Simulation summary

NbS2 (space group R-3m)
functional: GFN1-xTB (tight binding)
unit cell volume (hexagonal axes): 144.8 Å³
number of atoms in the cell: 9
volume per atom: 16.09 Å³

double perovskite Ba2YSbO6
functional: PET-OMAD-S (machine-learned potential)
unit cell volume: 594.8 Å³
number of formula units Z: 4
volume per atom: 14.87 Å³

beta-Sn3N4 (space group P63/m)
functional: PBE
unit cell volume (Z = 2): 243.8 Å³
volume per atom: 17.41 Å³

ZnTe (space group F-43m, #216)
functional: r2SCAN
unit cell volume (Z = 4): 228.4 Å³
volume per atom: 28.55 Å³

Zr3TiV2Ge4 (space group Amm2)
functional: PBEsol
unit cell volume (20 atoms): 334.6 Å³

orthorhombic LaInO3 (space group Pnma, #62)
functional: optB88-vdW
unit cell volume (20 atoms): 286.0 Å³
volume per atom: 14.30 Å³

Mo3V (space group Cmcm, #63)
functional: PBEsol
unit cell volume (16 atoms): 235.5 Å³

Au5Sn (space group C2/m)
functional: WC
unit cell volume: 220.7 Å³
number of formula units Z: 2
volume per atom: 18.39 Å³

ideal beta-cristobalite GeO2 (space group Fd-3m, #227)
functional: MACE-MPA-0 (machine-learned potential)
unit cell volume (24 atoms): 512.8 Å³
volume per atom: 21.37 Å³

YZrO2 (space group P4/mmm, #123)
functional: r2SCAN
unit cell volume: 51.39 Å³
number of atoms in the cell: 4

ordered Ge0.5Si0.5O2 (space group Cmmm, #65)
functional: r2SCAN
unit cell volume (12 atoms): 102.6 Å³
volume per atom: 8.550 Å³

ordered Hg0.4Mg0.6S0.2Te0.1Se0.7 (space group Pm, #6)
functional: MACE-MPA-0 (machine-learned potential)
unit cell volume: 569.5 Å³
number of atoms in the cell: 20

AlTaO4 (space group Cmc2_1, #36)
functional: PET-MAD-S 1.6 (machine-learned potential)
remark: doubtful: it relaxed to a cell whose proportions differ from the given one's by over 8%
unit cell volume (Z = 4): 269.3 Å³
volume per atom: 11.22 Å³

SnSi7C8 (space group R3m, #160)
functional: PET-OMat-S+D3(BJ) (machine-learned potential)
unit cell volume (hexagonal axes): 524.4 Å³
number of formula units Z: 3
volume per atom: 10.92 Å³

Ca2MnSbO6 (space group P-1, #2)
functional: r2SCAN+U
unit cell volume (Z = 2): 234.6 Å³
volume per atom: 11.73 Å³

rock-salt ZrN (space group Fm-3m)
functional: PBE
unit cell volume: 97.87 Å³
number of atoms in the cell: 8
volume per atom: 12.23 Å³